Simulation summary

1. strontium palladium tin germanide Sr₂Pd₃Sn₄Ge (space group P4̄m2, no. 115): r2SCAN magnitude of the Ge quadrupole coupling constant 47.3 MHz, position of the highest-frequency peak in the germanium NQR spectrum 7.89 MHz
2. francium sodium aluminum antimonide Fr₂NaAlSb₂ (space group Ibam, no. 72): r2SCAN+rVV10 magnitude of the Sb quadrupole coupling constant 178 MHz, position of the highest-frequency peak in the antimony NQR spectrum 52.3 MHz
3. potassium platinum sulfide K₂PtS₂ (space group Immm, no. 71): r2SCAN magnitude of the S quadrupole coupling constant 17.6 MHz, position of the highest-frequency peak in the sulfur NQR spectrum 9.33 MHz
4. Zr₆ON (space group R32, no. 155): r2SCAN magnitude of the N quadrupole coupling constant 0.116 MHz, position of the highest-frequency peak in the nitrogen NQR spectrum 0.087 MHz